Calculated properties

- hexagonal YScCu (#189): r2SCAN meta-GGA volume 22.3 Å³ per atom